Computed values

## Y2InGe [P21/m]
r²SCAN results
(ρλ)_max (worst transport axis): 53.5 ×10⁻¹⁶ Ω m²

## La3B3N [P-1]
GGA-PBEsol results
volume per atom: 18.4 Å³ per atom

## Ba2Ni2ClF7 [P21/m]
r2SCAN+U results
magnetic moment per atom: 0.00 μB/atom

## MgP4O11 [Cmce]
r2SCAN + SOC results
valence-band spin splitting Δv: 0.00 meV
spin-splitting coefficient αVB: 0.00 eV Å
spin splitting of the conduction band: 0.00 meV
conduction band spin splitting parameter αc: 0.00 eV Å

## BaSrTa2O7 [Immm], evaluated at temperature T = 600 K
r²SCAN results
median vg of heat-carrying phonons along the direction of lowest κ: 2.0 km/s
κ-weighted median phonon lifetime for transport along the least conductive direction: 11 ps

## Na4PdPtSe4 [Cm]
WC results
harmonic average of the effective mass of holes over crystal directions: 1.087 m₀

## Bi10Se3 [R-3m], wavelength: 633, thickness: 10
r²SCAN results
remark: only rough, in a semimetal
principal plasma energy ratio ħω_p,mid/ħω_p,max: 1

## YPd6Zn [P4/mmm]
HSE results
remark: doubtful: it includes the strain energy of another functional's geometry
E_form: -0.73 eV per atom

## Mg4CdTe5 [I-4]
DD-RSH-CAM with spin-orbit coupling results
calculated band gap Eg: 3.29 eV

## NaC3O3N3H3Cl [P63/mmc]
r2SCAN shifted to the HSE06 gap results
photon energy at which the direct absorption coefficient reaches 1 μm⁻¹: 5.77 eV
calculated onset energy in excess of the band gap Eg: 0.05 eV
photon energy at which the direct absorption coefficient reaches 10 μm⁻¹: 6.35 eV
direct absorption coefficient at 589 nm: 0.00 per μm
limiting efficiency of a 0.5-micrometre-thick solar cell based on the direct absorption spectrum: 0.0 %

## Cu5Zn2Ga [I4/mmm]
EV93 results
electronic density of states near the Fermi level (within about 0.4 eV): 0.276 states/eV per atom

## monoclinic ZrO2 [P21/c], La_Zr-Ge_Zr associate
r²SCAN results
binding energy Eb (positive means attraction) for (Ge_Zr–La_Zr)[0] from Ge_Zr[0] + La_Zr[0]: 1.01 eV
binding energy Eb (positive means attraction) for (Ge_Zr–La_Zr)[−1] from Ge_Zr[0] + La_Zr[−1]: 0.62 eV
binding energy Eb (positive means attraction) for (Ge_Zr–La_Zr)[−3] from Ge_Zr[−2] + La_Zr[−1]: -0.15 eV

## hexagonal BN, N_B-Mg_B associate
PBE0 results
remark: Mg_B–N_B(-2) has rearranged away from the named sites; some electrons of Mg_B–N_B(-2) may be the host's own; the host may rearrange around Mg_B–N_B(-2)
(−2/−1) thermodynamic transition level above the valence band edge: 5.44 eV

## LaRhPdSb2 [P4/nmm]
r²SCAN results
5d-projected electron count per La site in the occupied bands: 2.1
centre of gravity of the occupied La 5d states with respect to the Fermi energy: -2.39 eV
4f-projected electron count per La site in the occupied bands: 0.2
centre of gravity of the occupied La 4f states with respect to the Fermi energy: -1.65 eV
4d-projected electron count per Rh site in the occupied bands: 8.5
centre of gravity of the occupied Rh 4d states with respect to the Fermi energy: -2.87 eV

## Ba3In2O5Se [P4/mmm]
r²SCAN results
me* (∥ ab): 0.24 m₀
conduction-band effective mass along c: 0.22 m₀

## ScNi2Au [P4/mmm]
r²SCAN results
D(EF) with spin-orbit interaction: 0.17 per eV per atom